DFT results

crystal, space group, case, functional, surface energy [J/m²]
ordered LaGa0.8Al0.2(101) surface, P4/mmm, thickness t = 10.9 Å, r2SCAN, 1.12